DFT results

| crystal | symmetry | theory | result |
|---|---|---|---|
| LiZnPS4 | I-4 | LDA | conventional cell volume (Z = 2) 277.8 Å³ |
| In2Ga2Al3Sb7 | R3m | PET-OMat-S (machine-learned potential) | unit cell volume (hexagonal axes) 1341 Å³; number of formula units Z 3 |
| ZnSe (zinc selenide) | P63mc | PBE | volume of the conventional unit cell (Z = 8) 378.3 Å³ |
| HgSnBi2 | I-42d | r2SCAN+rVV10 | volume of the unit cell (16 atoms) 605.9 Å³ |